| crystal | symmetry | method | result |
|---|---|---|---|
| orthorhombic Sc<sub>2</sub>InGaN<sub>4</sub> | Ima2, no. 46 | GGA-PBEsol | unit cell volume (32 atoms) 439.5 Å³ |
| triclinic SnGeSi<sub>2</sub>O<sub>8</sub> | P1, no. 1 | GGA-PBEsol | unit cell volume 198.5 Å³; number of formula units Z 1; volume per atom 16.54 Å³ |
| orthorhombic B<sub>4</sub>NP<sub>2</sub>As | Pmm2, no. 25 | PET-OMAD-S (machine-learned potential) | unit cell volume 84.33 Å³; number of atoms in the cell 8; volume per atom 10.54 Å³ |
| RbY(SeO3)Cl2 | P-1 | r²SCAN | unit cell volume 387.2 Å³; number of formula units Z 2; volume per atom 24.20 Å³ |
| MoTe2 | P-6m2 | r2SCAN+rVV10 | unit cell volume (Z = 1) 84.86 Å³; volume per atom 28.29 Å³ |
| cubic ZnY<sub>3</sub>C | Pm-3m, no. 221 | r²SCAN | unit cell volume (Z = 1) 116.3 Å³ |
| hexagonal AuGaO<sub>2</sub> | P6<sub>3</sub>/mmc, no. 194 | GGA-PBE | unit cell volume (8 atoms) 100.4 Å³ |
| ReMoB2 | Amm2 | PET-OMat-S (machine-learned potential) | unit cell volume (Z = 2) 82.11 Å³ |
| TiGeSi2N4O2 | P1 | GGA-PBEsol | unit cell volume (Z = 1) 132.8 Å³; volume per atom 13.28 Å³ |
| monoclinic PdPoBr<sub>2</sub> | P2<sub>1</sub>/m, no. 11 | r2SCAN+rVV10 | unit cell volume (8 atoms) 217.0 Å³ |
| tetragonal Rb<sub>3</sub>K<sub>3</sub>Au<sub>2</sub>O<sub>2</sub> | P-4m2, no. 115 | GGA-PBE | unit cell volume 328.3 Å³; number of atoms in the cell 10; volume per atom 32.83 Å³ |
| tetragonal Na<sub>2</sub>TlSbO<sub>4</sub> | I-42m, no. 121 | SevenNet-l3i5 (machine-learned potential) | unit cell volume 287.1 Å³; number of formula units Z 2 |
| tetragonal Rh<sub>4</sub>Ni<sub>5</sub> | I4/mmm, no. 139 | PET-OMat-S (machine-learned potential) | unit cell volume (Z = 2) 222.5 Å³; volume per atom 12.36 Å³ |
| rhombohedral LiNi<sub>3</sub>Fe<sub>2</sub>O<sub>8</sub> | R-3m, no. 166 | r2SCAN+U | unit cell volume (hexagonal axes) 407.0 Å³; number of formula units Z 3 |
| rhombohedral CoRhH<sub>6</sub> | R-3, no. 148 | r²SCAN | unit cell volume (hexagonal axes) 149.6 Å³; number of atoms in the cell 24; volume per atom 6.234 Å³ |
| Cu3AgO4 | P2 | MACE-MPA-0 (machine-learned potential) | unit cell volume 192.5 Å³; number of formula units Z 2 |
| cubic CsK<sub>2</sub>P | Fm-3m, no. 225 | GGA-PBEsol | unit cell volume (16 atoms) 521.6 Å³ |
| tetragonal NbWO<sub>4</sub> | I-4m2, no. 119 | vdW-DF-C09 | unit cell volume (12 atoms) 133.5 Å³; volume per atom 11.12 Å³ |
| SnPtS4 | P2/m | vdW-DF-cx | unit cell volume (Z = 1) 120.5 Å³; volume per atom 20.08 Å³ |
| LuTaN2F2 | P-4m2 | SevenNet-0 (machine-learned potential) | unit cell volume (Z = 1) 71.05 Å³ |
| Heusler Co2TiSn | Fm-3m | r2SCAN+D3 | unit cell volume (16 atoms) 218.6 Å³; volume per atom 13.66 Å³ |
| monoclinic RbTl<sub>2</sub>TaO<sub>4</sub> | Cm, no. 8 | HSE06 | unit cell volume 370.9 Å³; number of formula units Z 2 |
| SrZn2O3 | Immm | HSE06 | unit cell volume (Z = 2) 148.3 Å³; volume per atom 12.36 Å³ |
| CdHgZnTe3 | Imm2 | Stillinger-Weber (force field) | unit cell volume 382.8 Å³; number of formula units Z 2 |